Formula & Symmetry & Theory & Result & lab value \\
\hline
trigonal GdYCF₂ & P3m1 & r²SCAN shifted to the HSE06 gap & zero-frequency electronic refractive index 2.52; optical dielectric constant 6.36; real part of the complex refractive index at 589 nm 3.22; optical birefringence (λ → ∞) 0.247; optical birefringence at 589 nm 0.883; direct optical absorption onset E_onset at 1 μm⁻¹ 1.96 eV & - \\
trigonal TlAgBaCl₆ & P312 & r²SCAN+rVV10 shifted to the HSE06 gap & zero-frequency electronic refractive index 1.83; optical dielectric constant 3.36; real part of the complex refractive index at 589 nm 1.89; optical birefringence (λ → ∞) 0.019; optical birefringence at 589 nm 0.025; direct optical absorption onset E_onset at 1 μm⁻¹ 2.74 eV & - \\
orthorhombic Zn₃O(SO₄)₂ & Cmcm & r²SCAN shifted to the HSE06 gap & zero-frequency electronic refractive index 1.65; optical dielectric constant 2.72; real part of the complex refractive index at 589 nm 1.66; optical birefringence (λ → ∞) 0.003; optical birefringence at 589 nm 0.003; Vd 70 & - \\
monoclinic ScB₃O₆ & C2 & r²SCAN shifted to the HSE06 gap & zero-frequency electronic refractive index 1.62; optical dielectric constant 2.63; real part of the complex refractive index at 589 nm 1.64; optical birefringence (λ → ∞) 0.095; optical birefringence at 589 nm 0.098; Vd 58 & - \\
orthorhombic SrF₂ & Pnma & r²SCAN shifted to the HSE06 gap & zero-frequency electronic refractive index 1.50; optical dielectric constant 2.26; real part of the complex refractive index at 589 nm 1.51; optical birefringence (λ → ∞) 0.003; optical birefringence at 589 nm 0.003; Vd 110 & refractive index 1.482 (at 589 nm, cation coordination 9, mean if anisotropic); SrF2 (fluorite, Fm-3m): electronic permittivity 2.07 \\
WO3 & Pbcm & r²SCAN shifted to the HSE06 gap & zero-frequency electronic refractive index 2.24; optical dielectric constant 5.03; real part of the complex refractive index at 589 nm 2.35; optical birefringence (λ → ∞) 0.113; optical birefringence at 589 nm 0.162; direct optical absorption onset E_onset at 1 μm⁻¹ 3.63 eV & WO3 (P21/c): refractive index 2.5 (single crystal, 298 K, mean of principal indices, modified Chaulnes method), electronic permittivity 5 (300 K), size of the birefringence 0.42 (single crystal, 298 K, maximum birefringence, modified Chaulnes method) \\
rhombohedral TlSr₂IO₆ & R3 & r²SCAN shifted to the HSE06 gap & zero-frequency electronic refractive index 1.93; optical dielectric constant 3.72; real part of the complex refractive index at 589 nm 1.99; optical birefringence (λ → ∞) 0.025; optical birefringence at 589 nm 0.025; Vd 20 & - \\
Cs2KMg2F7 & I4/mmm & r²SCAN shifted to the HSE06 gap & zero-frequency electronic refractive index 1.49; optical dielectric constant 2.22; real part of the complex refractive index at 589 nm 1.50; optical birefringence (λ → ∞) 0.002; optical birefringence at 589 nm 0.003; Vd 95 & - \\